Computed values

HfNb₁₅ [Pm-3m] was studied in r²SCAN, where its highest phonon energy ħω_max equals 26 meV.
TiAl3-type Pd3In [I4/mmm] was studied in r²SCAN, where its highest phonon energy ħω_max equals 25 meV.